Calculations on InGa2AlAs4 [I-4] with LDA yield a volume of the conventional unit cell of 375.5 Å³, a number of formula units Z of 2 and a volume per atom of 23.47 Å³.
With r²SCAN, we obtain for La5AuGa2 [I4/mcm] a conventional cell volume (32 atoms) of 956.5 Å³.